MnTcF<sub>6</sub> in P2/c, #13; r2SCAN; net magnetization μ_0M due to spin canting 38.9 mT